Compound & Symmetry & Method & Shear modulus [GPa] & Young's modulus of elasticity [GPa] & Poisson's ratio & ρ$_{calc}$ [g/cm3] & Bulk modulus under hydrostatic loading [GPa] & Elastic anisotropy index Aᵁ \\
\hline
Ni2Cu3Zn2 & P-1 & r2SCAN & 56.6 & 152 & 0.35 & 9.00 & 164 & 2.1 \\